At the vdW-DF2 level, GaP shows a TO(Γ) frequency of 320 cm^-1. Measurements on it find a zone-centre TO phonon of 366.3 cm⁻¹.
At the BLYP level, zinc-blende GaAs (F-43m) shows a TO(Γ) frequency of 235 cm^-1. As measured, it has a zone-centre TO phonon of 268 cm⁻¹ ((100) substrate, Raman).
According to HSE06+D3, zincblende CuBr has a TO(Γ) frequency of 149 cm^-1. In experiments on it, the zone-centre TO phonon is 121 cm⁻¹ (zinc blende, 190 K, Raman).